Calculated properties

orthorhombic Y2CuGe3 (Fmmm, no. 69) / DFT (r2SCAN) / average atomic basin volume of yttrium from Bader analysis 16.3 Å3 / average atomic basin volume of copper from Bader analysis 17.3 Å3 / average atomic basin volume of germanium from Bader analysis 23.1 Å3